According to PBE+D3(BJ), HfPtS4 (P2/m) has a volume of the conventional unit cell (Z = 1) of 118.4 Å³ and a volume per atom of 19.74 Å³.